Calculated properties

V4C2As (space group Pnma)
functional: r²SCAN
NN V–C separation: 2.01 Å
NN V–As separation: 2.50 Å

monoclinic O$_9$P$_3$Rh (space group Cc)
functional: r²SCAN
NN P–O separation: 1.49 Å
NN Rh–O separation: 2.00 Å

hexagonal Cl$_3$La$_3$NpO$_6$ (space group P6$_3$/m)
functional: r²SCAN
NN Np–O separation: 2.08 Å
NN La–O separation: 2.45 Å
NN La–Cl separation: 3.05 Å

monoclinic LiO$_8$W$_2$Yb (space group P2/c)
functional: r²SCAN
NN W–O separation: 1.78 Å
NN Li–O separation: 2.03 Å
NN Yb–O separation: 2.19 Å

orthorhombic NbRu$_4$Ti$_3$ (space group Pmmm)
functional: r²SCAN
NN Ti–Ru separation: 2.64 Å
NN Nb–Ru separation: 2.68 Å

Ag2HgGeTeSe3 (space group Cm)
functional: r2SCAN+rVV10
NN Ge–Se separation: 2.36 Å
NN Ag–Se separation: 2.59 Å
NN Ge–Te separation: 2.61 Å
NN Hg–Se separation: 2.72 Å

monoclinic AsMgPSi (space group Cc)
functional: r²SCAN
NN Si–P separation: 2.26 Å
NN Si–As separation: 2.35 Å
NN Mg–P separation: 2.54 Å

tetragonal Al$_5$HfRu (space group P4/mmm)
functional: r²SCAN
NN Ru–Al separation: 2.48 Å
closest Al–Al contact distance: 2.70 Å
NN Hf–Al separation: 2.90 Å

orthorhombic BaF$_6$HgMg (space group Imma)
functional: r²SCAN
NN Mg–F separation: 1.96 Å
NN Hg–F separation: 2.27 Å
NN Ba–F separation: 2.68 Å

monoclinic In$_5$Rh$_2$Ti$_4$ (space group P2/m)
functional: r²SCAN
NN Ti–Rh separation: 2.56 Å
NN Rh–In separation: 2.80 Å
NN Ti–In separation: 2.97 Å

tetragonal C$_4$TaTi$_4$ (space group I4/m)
functional: r²SCAN
NN Ti–C separation: 2.06 Å
NN Ta–C separation: 2.17 Å

hexagonal Au$_3$Ca$_5$ (space group P6$_3$/mcm)
functional: r²SCAN
NN Ca–Au separation: 3.03 Å